First-principles data

amorphous In0.2Ge0.2Te0.6 | r2SCAN+rVV10 (remark: a learned potential made the glass) | S_vib(300 K) 5.71 k_B per atom | E_ZPE 19.3 meV/atom
Sc1 Se5 (No. 63) | r2SCAN+rVV10 | energy above the ground-state hull 128 meV/atom | cohesive energy (E_coh) 3.65 eV per atom | density of states at the Fermi level 0.22 per eV per atom | bare linear specific-heat coefficient γb 3.12 mJ/(mol K²) | ρ_calc 4.73 g/cm³
Mn2VSe3 (P21/m) | r2SCAN+rVV10 | energy above the ground-state hull 184 meV/atom | cohesive energy (E_coh) 4.12 eV per atom | density of states at the Fermi level 0.26 per eV per atom | bare linear specific-heat coefficient γb 3.72 mJ/(mol K²) | ρ_calc 5.15 g/cm³
Ge1 Hf1 (No. 225) | r²SCAN | energy above the ground-state hull 6 meV/atom | cohesive energy (E_coh) 5.81 eV per atom | density of states at the Fermi level 0.21 per eV per atom | bare linear specific-heat coefficient γb 0.98 mJ/(mol K²) | ρ_calc 10.5 g/cm³ | ΔHf (incl. SOC) -0.690 eV per atom
C3 Ga3 Mo4 Zr2 (No. 15) | r²SCAN | energy above the ground-state hull 0.0 meV/atom | cohesive energy (E_coh) 5.90 eV per atom | density of states at the Fermi level 0.47 per eV per atom | bare linear specific-heat coefficient γb 13.3 mJ/(mol K²) | ρ_calc 7.96 g/cm³
Ag3 La1 (No. 59) | r²SCAN | energy above the ground-state hull 58 meV/atom | cohesive energy (E_coh) 3.34 eV per atom | density of states at the Fermi level 0.45 per eV per atom | bare linear specific-heat coefficient γb 4.24 mJ/(mol K²) | ρ_calc 8.41 g/cm³
Ti2GeAsTe2 (P-4m2) | PBEsol+DMFT | γel 5.862 mJ/(mol K²)
Cu5 Pt6 Sc1 (No. 10) | r²SCAN | energy above the ground-state hull 58 meV/atom | cohesive energy (E_coh) 5.23 eV per atom | density of states at the Fermi level 0.38 per eV per atom | bare linear specific-heat coefficient γb 10.7 mJ/(mol K²) | ρ_calc 15.11 g/cm³ | ΔHf (incl. SOC) -0.406 eV per atom
hcp chromium metal (Cr) (No. 194) | PBEsol+DMFT | γel 4.690 mJ/(mol K²); vs experiment: Cr (bcc, Im-3m): Sommerfeld coefficient = 1.4 mJ/(mol K²)
Ni12 Sb3 Sn1 (No. 123) | r²SCAN | energy above the ground-state hull 27 meV/atom | cohesive energy (E_coh) 4.27 eV per atom | density of states at the Fermi level 0.76 per eV per atom | bare linear specific-heat coefficient γb 28.5 mJ/(mol K²) | ρ_calc 9.82 g/cm³ | ΔHf (incl. SOC) -0.100 eV per atom
Mn1 Na1 P1 (No. 129) | r²SCAN | isochoric heat capacity CV at T = 50 K 14.7 J/(mol K) | isochoric heat capacity CV at T = 100 K 41.4 J/(mol K) | isochoric heat capacity CV at T = 200 K 63.0 J/(mol K) | isochoric heat capacity CV at T = 298 K 69.0 J/(mol K) | isochoric heat capacity CV at T = 600 K 73.2 J/(mol K) | isochoric heat capacity CV at T = 1000 K 74.4 J/(mol K)
Br3 Rb1 Ti1 (No. 194), -2.4% biaxial strain in the (11-20) plane, other dimensions held | PBEsol+DMFT | γel 46.615 mJ/(mol K²)
Ce1 Pb1 Rh1 (No. 189) | r²SCAN | energy above the ground-state hull 0.0 meV/atom | cohesive energy (E_coh) 4.82 eV per atom | density of states at the Fermi level 1.63 per eV per atom | bare linear specific-heat coefficient γb 11.55 mJ/(mol K²) | ρ_calc 10.81 g/cm³ | ΔHf (incl. SOC) -0.747 eV per atom
Ge2 La1 Mg1 Ru2 (No. 99) | PBEsol+DMFT | γel 5.958 mJ/(mol K²)
Ge15 Ni16 Te1 (No. 6) | a learned potential, harmonic, at constant volume, without any electrons' part, on a structure that the potential relaxed and DFT didn't | harmonic heat capacity at 298 K by a learned potential 746 J/(mol K)
Cu1 Ni9 Si2 (No. 123) | r²SCAN | energy above the ground-state hull 34 meV/atom | cohesive energy (E_coh) 4.85 eV per atom | density of states at the Fermi level 0.77 per eV per atom | bare linear specific-heat coefficient γb 21.7 mJ/(mol K²) | ρ_calc 8.52 g/cm³